DFT results

| crystal | symmetry | functional | total magnetic moment per atom [μ_B/atom] |
|---|---|---|---|
| CoS | P63mc | r²SCAN | 0.00 |
| Rb3Bi3O8 | P-3m1 | r²SCAN | 0.00 |